First-principles data

Formula  Theory  Result
Ti₃AlN(111) (Pm3̄m) on MgTiO₃(0001) (R3̄)  r²SCAN+rVV10  shortest distance across the interface 1.93 Å; interface dipole barrier 2.15 eV
ZrSi₂(010) (Cmcm) on SrS(100) (Fm3̄m)  r²SCAN+rVV10  shortest distance across the interface 2.83 Å
Zr(0001) (P6₃/mmc) on Ba₃P₂O₈(0001) (R3̄m)  r²SCAN+rVV10  shortest distance across the interface 2.24 Å; interface dipole barrier 3.97 eV
Sb(0001) (R3̄m) on PbS(111) (Fm3̄m)  r²SCAN+rVV10  shortest distance across the interface 3.44 Å; interface dipole barrier 0.34 eV
P63/mmc Co(0001) on P63/m Sr3GaN3(0001)  r²SCAN+rVV10  shortest distance across the interface 1.91 Å; interface dipole barrier 2.78 eV
V₂B₃(111) (Cmcm) on SnS₂(0001) (P3̄m1)  r²SCAN+rVV10  shortest distance across the interface 1.79 Å; interface dipole barrier -0.874 eV
VH₂(110) (Fm3̄m) on Sr₃GeO(100) (Pnma)  r²SCAN+rVV10  shortest distance across the interface 2.25 Å; interface dipole barrier 1.99 eV
Ti₂AlN(0001) (P6₃/mmc) on Bi₂Se₃(0001) (R3̄m)  r²SCAN+rVV10  shortest distance across the interface 2.46 Å; interface dipole barrier 0.08 eV
Im-3m Nb(111) on P4/nmm LaOF(101)  r²SCAN+rVV10  shortest distance across the interface 2.05 Å; interface dipole barrier 1.49 eV
TaB₂(0001) (P6/mmm) on InSe(0001) (R3m)  r²SCAN+rVV10  shortest distance across the interface 2.52 Å; interface dipole barrier -0.20 eV
Au(111) (Fm3̄m) on Cu₂GeS₃(010) (Cc)  r²SCAN+rVV10  shortest distance across the interface 2.46 Å; interface dipole barrier 0.263 eV
Ag(110) (Fm3̄m) on PbTiO₃(100) (P4mm), coincidence cell 2  r²SCAN+rVV10  shortest distance across the interface 2.33 Å; interface dipole barrier 0.523 eV